Calculated properties

We ran DFT-PBEsol on InGa₄AlAs₆ (space group P3m1) and found that its volume of the unit cell (Z = 1) is 283.5 Å³ and its volume per atom is 23.62 Å³.